First-principles data

* (001) Hf3SiO8 surface (space group #121), top layer 2 O, then 2 Hf, from the bulk band edges: HSE06 surface electron affinity 2.5 eV
* LaPd4Ag (space group F-43m): r2SCAN plasma frequency 4.00 eV, rms Fermi velocity 3.55 ×10⁵ m/s, resistivity times mean free path 12.4 ×10⁻¹⁶ Ω m²
* BaCa2(CO3)2F2 (space group #63), S_F defect: r2SCAN with HSE06 band edges emission width at 300 K (electron capture at charge 0) 0.67 eV
* (101) NbP2S8 surface (space group #118), top layer 2 S, then S, S, S, P (out of PS) and S, from the bulk band edges: r2SCAN surface ionization energy 6.2 eV
* Sr5Pd4 (space group C2/m): r2SCAN states at the Fermi level per eV per atom of its element (Sr 4d) 0.33, states at the Fermi level per eV per atom of its element (Pd 4d) 0.070
* WMnB4 (space group #166): r2SCAN shear modulus 188 GPa, Young's modulus 446 GPa
* hexagonal TbPdAl: r2SCAN field gradient Vzz (Al) -1.10 ×10²¹ V/m², field gradient's asymmetry (Al) 0.30, quadrupole coupling size (Al) 3.91 MHz, highest NQR line (Al) 1.15 MHz
* Sc3Pd2Au3 (space group P-62m): r2SCAN states at Fermi level with spin-orbit coupling 0.68 per eV per atom
* Nb2RhSi2 (space group P4/mbm): r2SCAN volume 15 Å³ per atom
* Hf2Ni (space group C2/m): r2SCAN colour CIELAB (L*) 79, colour CIELAB (a*) 1, colour CIELAB (b*) 2, colour CIELAB (C*) 3
* α-GaAsO4: r2SCAN (remark: signs depend on the cell's orientation) ions' part of the Pockels coefficient (r11) -0.26 pm/V, ions' part of the Pockels coefficient (r41) -0.02 pm/V
* Sr4CaSi2 (space group #12): r2SCAN density 2.99 g/cm³, energy above competing phases 22 meV/atom, cohesive energy 3.07 eV/atom, states at Fermi level 0.12 per eV per atom